Simulation summary

a dielectric-dependent hybrid + SOC predicts that β-Al0.75In0.25GaO3/β-In0.25Ga1.75O3 on β-Ga2O3(010) (remark: this method failed a lab check: barrier for holes) has an E_v(β-Al₀.₇₅In₀.₂₅GaO₃) - E_v(β-In₀.₂₅Ga₁.₇₅O₃) of 0.037 eV. a dielectric-dependent hybrid + SOC predicts that the AgTaO₃/KNbO₃ heterojunction, (001) orientation, at the in-plane lattice constant of AgTaO₃ has an E_v(AgTaO₃) - E_v(KNbO₃) of 0.496 eV, a theoretical E_g(AgTaO₃) of 3.324 eV and a theoretical E_g(KNbO₃) of 2.962 eV. HSE06 + SOC gives the Zn₀.₅₆₂₅Mg₀.₄₃₇₅S₀.₆₈₇₅Se₀.₃₁₂₅/Ge heterojunction, (110) orientation, at the in-plane lattice constant of Ge an E_v(Zn₀.₅₆₂₅Mg₀.₄₃₇₅S₀.₆₈₇₅Se₀.₃₁₂₅) - E_v(Ge) of -2.32 eV, a theoretical E_g(Zn₀.₅₆₂₅Mg₀.₄₃₇₅S₀.₆₈₇₅Se₀.₃₁₂₅) of 3.18 eV and a theoretical E_g(Ge) of 0.716 eV. HSE06 + SOC gives Al0.5625Ga0.4375N/Al0.375Ga0.625N on GaN(0001) (remark: this method failed a lab check: barrier for holes) an E_v(Al₀.₅₆₂₅Ga₀.₄₃₇₅N) - E_v(Al₀.₃₇₅Ga₀.₆₂₅N) of -0.127 eV. a dielectric-dependent hybrid + SOC gives KTa0.75Nb0.25O3/CaHf0.5Ti0.5O3 on SrTiO3(001) an E_v(KTa₀.₇₅Nb₀.₂₅O₃) - E_v(CaHf₀.₅Ti₀.₅O₃) of -0.026 eV, a theoretical E_g(KTa₀.₇₅Nb₀.₂₅O₃) of 3.551 eV and a theoretical E_g(CaHf₀.₅Ti₀.₅O₃) of 4.915 eV. a dielectric-dependent hybrid + SOC gives the KNbO₃/LaAlₓSc₁₋ₓO₃ (x = 0.5) heterojunction, (001) orientation, at the in-plane lattice constant of SrTiO₃ an E_v(KNbO₃) - E_v(LaAl₀.₅Sc₀.₅O₃) of 0.014 eV, a theoretical E_g(KNbO₃) of 2.983 eV and a theoretical E_g(LaAl₀.₅Sc₀.₅O₃) of 6.456 eV. HSE06 + SOC gives ZnSe0.5625Te0.4375/In0.5625Al0.4375As0.5625P0.4375 on In0.375Ga0.625As(110) an E_v(ZnSe₀.₅₆₂₅Te₀.₄₃₇₅) - E_v(In₀.₅₆₂₅Al₀.₄₃₇₅As₀.₅₆₂₅P₀.₄₃₇₅) of -0.029 eV, a theoretical E_g(ZnSe₀.₅₆₂₅Te₀.₄₃₇₅) of 1.928 eV and a theoretical E_g(In₀.₅₆₂₅Al₀.₄₃₇₅As₀.₅₆₂₅P₀.₄₃₇₅) of 1.734 eV. HSE06 + SOC predicts that the In₀.₆₂₅Ga₀.₃₇₅P₀.₅Sb₀.₅/In₀.₈₁₂₅Ga₀.₁₈₇₅P₀.₆₈₇₅Sb₀.₃₁₂₅ heterojunction, (110) orientation, at the in-plane lattice constant of GaSb has an E_v(In₀.₆₂₅Ga₀.₃₇₅P₀.₅Sb₀.₅) - E_v(In₀.₈₁₂₅Ga₀.₁₈₇₅P₀.₆₈₇₅Sb₀.₃₁₂₅) of 0.094 eV and a theoretical E_g(In₀.₆₂₅Ga₀.₃₇₅P₀.₅Sb₀.₅) of 0.552 eV. HSE06 + SOC gives the Al₀.₁₈₇₅Ga₀.₈₁₂₅P₀.₆₈₇₅Sb₀.₃₁₂₅/Ge heterojunction, (110) orientation, at the in-plane lattice constant of Ge an E_v(Al₀.₁₈₇₅Ga₀.₈₁₂₅P₀.₆₈₇₅Sb₀.₃₁₂₅) - E_v(Ge) of -0.521 eV, a theoretical E_g(Al₀.₁₈₇₅Ga₀.₈₁₂₅P₀.₆₈₇₅Sb₀.₃₁₂₅) of 1.492 eV and a theoretical E_g(Ge) of 0.716 eV. HSE06 + SOC predicts that the AlₓGa₁₋ₓN (x = 0.4375)/AlₓGa₁₋ₓN (x = 0.6875) heterojunction, (0001) orientation, at the in-plane lattice constant of Al₀.₆₈₇₅Ga₀.₃₁₂₅N (remark: this method failed a lab check: barrier for holes) has an E_v(Al₀.₄₃₇₅Ga₀.₅₆₂₅N) - E_v(Al₀.₆₈₇₅Ga₀.₃₁₂₅N) of 0.189 eV. a dielectric-dependent hybrid + SOC predicts that KNbO3/Ba0.5Pb0.5Ti0.75Ge0.25O3 on Ba0.5Pb0.5Ti0.75Ge0.25O3(001) has an E_v(KNbO₃) - E_v(Ba₀.₅Pb₀.₅Ti₀.₇₅Ge₀.₂₅O₃) of -0.822 eV, a theoretical E_g(KNbO₃) of 2.944 eV and a theoretical E_g(Ba₀.₅Pb₀.₅Ti₀.₇₅Ge₀.₂₅O₃) of 2.634 eV. a dielectric-dependent hybrid + SOC predicts that the SrTiₓGe₁₋ₓO₃ (x = 0.25)/KTaO₃ heterojunction, (001) orientation, at the in-plane lattice constant of AgNbO₃ has an E_v(SrTi₀.₂₅Ge₀.₇₅O₃) - E_v(KTaO₃) of 0.393 eV, a theoretical E_g(SrTi₀.₂₅Ge₀.₇₅O₃) of 4.04 eV and a theoretical E_g(KTaO₃) of 3.83 eV. a dielectric-dependent hybrid + SOC predicts that the SrZrₓTi₁₋ₓO₃ (x = 0.25)/AgSbO₃ heterojunction, (001) orientation, at the in-plane lattice constant of SrTiO₃ has an E_v(SrZr₀.₂₅Ti₀.₇₅O₃) - E_v(AgSbO₃) of -0.504 eV, a theoretical E_g(SrZr₀.₂₅Ti₀.₇₅O₃) of 3.737 eV and a theoretical E_g(AgSbO₃) of 0.999 eV. a dielectric-dependent hybrid + SOC gives the PbZrO₃/SrSnO₃ heterojunction, (001) orientation, at the in-plane lattice constant of PbZrO₃ an E_v(PbZrO₃) - E_v(SrSnO₃) of 1.382 eV, a theoretical E_g(PbZrO₃) of 3.495 eV and a theoretical E_g(SrSnO₃) of 3.918 eV. a dielectric-dependent hybrid + SOC gives the KTaO₃/CaₓPb₁₋ₓSnO₃ (x = 0.5) heterojunction, (001) orientation, at the in-plane lattice constant of KTaO₃ an E_v(KTaO₃) - E_v(Ca₀.₅Pb₀.₅SnO₃) of -0.776 eV, a theoretical E_g(KTaO₃) of 3.775 eV and a theoretical E_g(Ca₀.₅Pb₀.₅SnO₃) of 3.385 eV. a dielectric-dependent hybrid + SOC gives β-Al0.75In0.25GaO3/β-Ga2O3 on β-Al0.25In0.25Ga1.5O3(−201) (remark: this method failed a lab check: barrier for holes) an E_v(β-Al₀.₇₅In₀.₂₅GaO₃) - E_v(β-Ga₂O₃) of 0.0347 eV.